crystal; symmetry; functional; result
Zr2Ni12P7; P-6; PBE; "cell volume V 250.9 Å³; number of formula units Z 1"
LaNi2B2; C2/c; r2SCAN; "volume of the unit cell 262.4 Å³; number of formula units Z 4"
SrIrSi; Cmce; r2SCAN; "unit cell volume (24 atoms) 581.5 Å³; volume per atom 24.23 Å³"
BeHg3Te4; P-43m; r2SCAN; volume of the conventional unit cell (Z = 1) 254.3 Å³
Pd2P; Fm-3m; optB88-vdW; "unit cell volume 191.7 Å³; number of formula units Z 4; volume per atom 15.97 Å³"
Zr4TiO5; C2/m; mBEEF; "unit-cell volume 262.3 Å³; number of formula units Z 2"
CrSe3; P21/m; r2SCAN+rVV10; "unit cell volume (Z = 2) 182.0 Å³; volume per atom 22.75 Å³"
MnFe5Rh2; Pn-3m; r2SCAN; conventional cell volume (16 atoms) 206.2 Å³
Ta2AuAl; P4/mmm; LDA; unit cell volume (Z = 1) 64.38 Å³
half-Heusler ScAuSn; F-43m; r2SCAN+rVV10; unit cell volume (12 atoms) 267.0 Å³
CaYB2S6; R-3; PBEsol; "conventional cell volume (hexagonal axes, 30 atoms) 666.2 Å³; volume per atom 22.21 Å³"
Cr3GaC2; P63/mmc; GAM; "unit cell volume 127.2 Å³; number of formula units Z 2; volume per atom 10.60 Å³"
KAgO2; C2/m; r2SCAN+rVV10; "conventional cell volume (Z = 2) 125.5 Å³; volume per atom 15.69 Å³"
Zr2Fe2GeSb; I-42d; PBEsol; "unit cell volume 430.1 Å³; number of formula units Z 4"
WC-type tantalum carbide; -; LDA; "unit-cell volume (2 atoms) 22.16 Å³; volume per atom 11.08 Å³"
RbCdCl2Br; P4/mmm; r2SCAN; "cell volume 150.1 Å³; number of formula units Z 1; volume per atom 30.03 Å³"
TiSi2C3; P3m1; rVV10; conventional cell volume (Z = 1) 65.42 Å³
GePb3C3Sn; P3m1; PET-OMAD-S (machine-learned potential); "cell volume 164.7 Å³; number of atoms in the cell 8"
NaGeSb; P3m1; LDA; conventional cell volume (3 atoms) 78.67 Å³
AgCd4InTe2Se4; C2; r2SCAN+rVV10; "unit cell volume 721.2 Å³; number of formula units Z 2"
Dy2FeGa8; P4/mmm; r2SCAN; "volume of the unit cell 196.6 Å³; number of atoms in the cell 11; volume per atom 17.87 Å³"
Mo; Im-3m; PBE; "cell volume 31.85 Å³; number of atoms in the cell 2"
LiZrRhPb; F-43m; BEEF-vdW; "cell volume 286.2 Å³; number of atoms in the cell 16; volume per atom 17.89 Å³"
Li3CuS8; P21/c; r2SCAN; "cell volume V 425.3 Å³; number of atoms in the cell 24; volume per atom 17.72 Å³"
CsCaBiI6; P312; r2SCAN+rVV10; "unit-cell volume 447.6 Å³; number of atoms in the cell 9; volume per atom 49.73 Å³"
Na2PbSb2; Ibam; HISS; "volume of the conventional unit cell (Z = 4) 705.8 Å³; volume per atom 35.29 Å³"
Zr2Sn; Cmmm; r2SCAN+rVV10; "unit cell volume 264.6 Å³; number of atoms in the cell 12"
Cd4Hg4SSeTe6; Pmm2; r2SCAN; cell volume (16 atoms) 532.9 Å³
Ag4V2O7; P-3m1; PBE; unit cell volume (Z = 1) 224.9 Å³
NbW4; I4/m; r2SCAN; unit cell volume (Z = 2) 162.5 Å³
HfTiNS; R3m; optB88-vdW; cell volume (hexagonal axes, Z = 3) 160.5 Å³
Ca4Ni4Al; C2/m; r2SCAN+rVV10; unit cell volume (18 atoms) 362.6 Å³